Simulation summary

compound & space group & system & method & remark & result & experimental value \\
\hline
LaScGe & P4/nmm & - & r²SCAN & - & bulk modulus 63 GPa & - \\
ZnTi4 & I4/mmm & biaxially strained by +2.4% in the (100) plane & r²SCAN & without LO-TO splitting & highest zone-center phonon frequency 232 cm⁻¹ & - \\
ErTlRb2F6 & P2_1/c & - & r²SCAN & 4f levels left out & energy above hull 34 meV/atom; density 5.33 g/cm³ & - \\
InCrF6 & R-3 & - & r²SCAN+U & - & mean electron effective mass 1.90 electron masses & - \\
Ca2TlLiCl6 & R3 & - & r²SCAN with spin–orbit coupling & - & r2SCAN gap with the coupling 4.35 eV & - \\
PtNiSr2 & Amm2 & - & r²SCAN & - & colour CIELAB (L*) 71; colour CIELAB (a*) 1; colour CIELAB (b*) -1; colour CIELAB (C*) 2 & - \\
ordered Mg0.5Zn0.5S & Cm & mobile holes (h⁺) & HSE06 with spin–orbit coupling & - & Seebeck coefficient at 900 K (doping 1e+18 per cm³) 774 μV/K; Seebeck coefficient at 900 K (doping 1e+19 per cm³) 576 μV/K; Seebeck coefficient at 900 K (doping 1e+20 per cm³) 378 μV/K; Seebeck coefficient at 900 K (doping 1e+21 per cm³) 189 μV/K & - \\
amorphous Al0.7Si0.3O1.65 & - & - & r²SCAN & a learned potential made the glass & formation energy -3.039 eV/atom & - \\
Pt2PdBa & R-3m & - & r²SCAN & - & reflectance (450 nm) 52 %; reflectance (550 nm) 57 %; reflectance (633 nm) 57 %; reflectance (650 nm) 56 % & - \\
CdI2-type zirconium diselenide & - & based on the r²SCAN-rVV10 crystal structure & LC-ωPBE & - & computed band gap 5.26 eV & band gap 1.2 eV \\
amorphous Si0.9P0.1O2.05 on GaN & - & - & r²SCAN with hybrid band edges & a learned potential made the glass & hole barrier 2.55 eV & - \\
Hf3BN & R3m & - & HISS & - & computed band gap 0.00 eV & - \\